DFT results

- LiBrO4·3H2O [P63mc, #186], p-type transport: r2SCAN+SOC Seebeck coefficient (1e+18 cm⁻³ doping, 300 K) 724 uV/K, Seebeck coefficient (1e+19 cm⁻³ doping, 300 K) 525 uV/K, Seebeck coefficient (1e+20 cm⁻³ doping, 300 K) 326 uV/K, Seebeck coefficient (1e+21 cm⁻³ doping, 300 K) 116 uV/K